{"compound": "VWIrPt", "space_group": "Pmmm, no. 47", "method": "r2SCAN meta-GGA", "electron-phonon coupling constant λ": 0.376, "300 K electron mean free path [nm]": 9.317}
{"compound": "TiVGe2Si2", "space_group": "C2", "system": "on the lattice of TiNbGe2Si2", "method": "DFT (PBEsol)", "electron-phonon coupling constant λ": 0.224, "300 K electron mean free path [nm]": 10.55}